Formula; Symmetry; Method; Result
LiAgO; F-43m; MACE-MPA-0 (machine-learned potential); "cell volume V 162.2 Å³; number of atoms in the cell 12; volume per atom 13.52 Å³"
Sr2Zr2N5; P4/mmm; r²SCAN+rVV10; cell volume V (Z = 1) 146.7 Å³